DFT results

lithium cyanamide (space group #139), temperature: 300, grain: 20 | GGA-PBEsol | lattice thermal conductivity κl parallel to c at T = 300 K from Boltzmann transport calculations with the PBEsol functional 13.01 W m-1 K-1